DFT results

At the r2SCAN meta-GGA level, intermetallic Ta4NiRh (space group I422) shows an EFG tensor eigenvalue Vzz for Ta of 7.76 ×10²¹ V/m², an EFG asymmetry parameter η at the Ta site of 0.32, a magnitude of the Ta quadrupole coupling constant of 595 MHz, a highest Ta NQR frequency of 126 MHz, an EFG tensor eigenvalue Vzz for Ni of 1.28 ×10²¹ V/m² and an EFG asymmetry parameter η at the Ni site of 0.00.
According to r2SCAN meta-GGA, ZnDyPO (space group R-3m) has an average second-order on-site IFC of Dy atoms of 189 N/m, an average second-order on-site IFC of Zn atoms of 104 N/m, an average second-order on-site IFC of P atoms of 165 N/m and an average second-order on-site IFC of O atoms of 156 N/m.
At the PBEsol+DMFT level, intermetallic Ni2AuCu (space group P4/mmm) shows a largest lasting magnetic moment of any d shell in the paramagnetic regime of 0.367 μB, a maximum short-time (τ = 0) d-shell moment of 1.009 μB and a QP mass enhancement of 2.504.
According to r2SCAN+rVV10 with HSE06 band edges, magnesium replacing copper in ScCuBaTe2Se (space group Cmcm) (remark: further charges may be stable) has a charge-state transition level (+1/0) referenced to the VBM of 1.00 eV and a charge-state transition level (+1/0) under the CBM of 0.02 eV.
At the r2SCAN+U level, NaLiFe(PO4)F (space group Pnma) shows a hole effective mass along b of 3.4 m_0.
At the HSE06+SOC level, hole transport in AlAs (aluminum arsenide) shows a (S²σ/τ)_max at room temperature subject to abs(S) ≥ 100 μV/K of 8.9 ×10¹⁰ W/(m K² s) and a (S²σ/τ)_max at T = 600 K subject to abs(S) ≥ 100 μV/K of 36 ×10¹⁰ W/(m K² s).
At the r2SCAN+rVV10 level, a-SiO2-CaO (32 mol% CaO, balance SiO2) (remark: a learned potential made the glass) shows a Cahill-Watson-Pohl minimum thermal conductivity at room temperature of 1.0 W/mK, a high-T Cahill-Watson-Pohl minimum thermal conductivity of 1.2 W/mK, a longitudinal acoustic (LA) sound velocity vLA of 5.67 km/s and a transverse sound velocity of 3.17 km/s.
At the r2SCAN with HSE06 band edges level, crystalline TaAlN2 in contact with ZrO2, interfacial oxygen 2 nm⁻² (remark: a learned potential made the glass; doubtful) shows a φBp of 3.941 eV.